compound	space group	method	calculated bandgap energy [eV]	lab value
AlY2ScN4	Cmmm	PBE0	2.2	-
base-centered orthorhombic (BCO) nitinol	-	PBEsol+SOC	0.0	TiNi (phase not stated): band gap 0 eV (metallic, no gap)
Tl2V4O13Te	P1	HSE06	2.8	-
SrBa2Cl6	P-3m1	HSE06	6.7	-
vacancy-ordered double perovskite rubidium hexachlorotitanate	Fm-3m	HSE06	3.5	-
BaSnF4	P4/nmm	HSE06+D3	4.4	-
LiBaSb	Pnma	HSE06+D3	0.9	-
Sr3ZnNb2O9	P-3m1	DD-r²SCANH with spin-orbit coupling	5.2	-